First-principles data

According to HSE06, orthorhombic In3GaTe4 (No. 63) has a volume of the conventional unit cell of 1038 Å³ and a number of formula units Z of 4.
At the GGA-PBEsol level, orthorhombic CaNb2IrPt (No. 42) shows a volume of the conventional unit cell of 411.0 Å³ and a number of formula units Z of 4.
At the GGA-PBEsol level, orthorhombic KBiPb (No. 74) shows a volume of the conventional unit cell (Z = 4) of 418.3 Å³ and a volume per atom of 34.86 Å³.
According to r²SCAN, α-dimagnesium tricarbide has a volume of the conventional unit cell (10 atoms) of 125.3 Å³.
According to r2SCAN+D4, rhombohedral Sb2As2Se3 (No. 166) has a volume of the conventional unit cell (hexagonal axes) of 537.8 Å³ and a number of formula units Z of 3.
At the r2SCANh level, trigonal Sr8Pt7SnTe8O48 (No. 149) shows a volume of the conventional unit cell (Z = 1) of 1018 Å³ and a volume per atom of 14.14 Å³.
According to r²SCAN, monoclinic Zr3Cu4Ga2 (No. 12) has a volume of the conventional unit cell of 290.9 Å³ and a number of formula units Z of 2.
According to GGA-PBEsol, orthorhombic SnGe2Si2 (No. 44) has a volume of the conventional unit cell of 474.3 Å³ and a number of formula units Z of 4.
At the PBE+U level, tetragonal RbNa2Fe2F7 (No. 139) shows a volume of the conventional unit cell of 355.0 Å³ and a number of atoms in the cell of 24.
At the r2SCAN+rVV10 level, rhombohedral SrGeTe3 (No. 148) shows a volume of the conventional unit cell (hexagonal axes, 30 atoms) of 1046 Å³.
At the AM05 level, Na2CdSnBr6 (R3) shows a volume of the conventional unit cell (hexagonal axes, 30 atoms) of 938.0 Å³.
According to r²SCAN, tetragonal Mg2NiH4 (dimagnesium nickel tetrahydride) (No. 121) has a volume of the conventional unit cell (Z = 2) of 138.0 Å³ and a volume per atom of 9.860 Å³.
According to GGA-PBE, trigonal Ag2Al3 (No. 164) has a volume of the conventional unit cell (Z = 1) of 91.17 Å³ and a volume per atom of 18.23 Å³.
At the r²SCAN level, Rh2In3 (P-3m1) shows a volume of the conventional unit cell (5 atoms) of 95.83 Å³ and a volume per atom of 19.17 Å³.
At the HSE06 level, AuRhO2 (P63/mmc) shows a volume of the conventional unit cell (8 atoms) of 100.7 Å³.
According to HSE06, Ag2HgSnS4 (I-42m) has a volume of the conventional unit cell of 398.6 Å³, a number of atoms in the cell of 16 and a volume per atom of 24.91 Å³.
According to PET-OMat-S+D3(BJ) (machine-learned potential), monoclinic LaSbO4 (lanthanum orthoantimonate) (No. 15) (remark: doubtful) has a volume of the conventional unit cell (24 atoms) of 344.3 Å³.
At the PET-MAD-S 1.6 (machine-learned potential) level, Sr2Ir2AlSi (P4mm) shows a volume of the conventional unit cell (Z = 1) of 142.6 Å³.
At the r²SCAN level, orthorhombic TiTaB3 (No. 63) shows a volume of the conventional unit cell (Z = 4) of 192.4 Å³.
At the MACE-MPA-0 (machine-learned potential) level, hexagonal La3AuAl3Si2 (No. 189) shows a volume of the conventional unit cell (9 atoms) of 199.1 Å³ and a volume per atom of 22.13 Å³.
At the GGA-PBEsol level, cubic AgCu2Sn (No. 216) shows a volume of the conventional unit cell of 248.5 Å³ and a number of atoms in the cell of 16.
At the PBE+U level, triclinic Cr8Ag5O16 (No. 2) shows a volume of the conventional unit cell of 376.1 Å³ and a number of atoms in the cell of 29.
According to GGA-PBEsol, tetragonal CsHg2P (No. 141) has a volume of the conventional unit cell of 692.7 Å³ and a number of formula units Z of 4.
At the SCAN level, tetragonal K2BaPtO4 (No. 119) shows a volume of the conventional unit cell of 274.9 Å³ and a number of formula units Z of 2.